Computed values

| compound | symmetry | theory | result |
|---|---|---|---|
| Sr$_{2}$Cu$_{2}$Br | P$\bar{6}$m2 | PET-MAD, harmonic, on a structure that the potential relaxed and DFT didn't | MLIP ratio of the top to the bottom of the first phonon gap (1 if gapless) 1; zero-point vibrational energy (ZPVE) from a machine-learning interatomic potential 19.6 meV atom⁻¹; S$_{vib}$ (298 K, MLIP) 219.5 J/(mol K) |
| Al$_{2}$PSb | P$\bar{4}$m2 | PET-OMAD-S (machine-learned potential) | lowest Γ-point phonon frequency excluding acoustic modes (imaginary reported as negative) 92.09 1/cm; α$_{V}$/3 (300 K) 5.469 ×10⁻⁶ K⁻¹; thermodynamic Grüneisen parameter γ$_{th}$ at room temperature 0.711; C$_{p}$(300 K) 87.92 J/(mol K); entropy at 298.15 K 111.08 J/(mol K) |
| K$_{2}$Pd$_{3}$Se$_{4}$ | Fmmm | PBEsol, harmonic, at constant volume | isochoric heat capacity at T = 298 K from harmonic lattice dynamics (DFT-PBEsol) 215.1 J/(mol K) |
| CuMoF$_{6}$ | P$\bar{1}$ | harmonic phonons (r²SCAN+U, with PBEsol+U's Born charges) | average phonon frequency (r2SCAN+U) 284 1/cm; highest r2SCAN+U phonon frequency 638 1/cm; zero-point vibrational energy (ZPVE) calculated with r2SCAN+U 52.8 meV atom⁻¹; phonon heat capacity at 298 K in the harmonic approximation (r2SCAN+U) 166.4 J/(mol K) |